{"compound": "Zn2PBr", "space_group": "R3m", "method": "PBE+D3(BJ)", "cell volume (hexagonal axes, Z = 3) [Å³]": 279.1}
{"compound": "hexagonal TbPdAl", "method": "r2SCAN", "unit cell volume [Å³]": 178.5, "number of atoms in the cell": 9}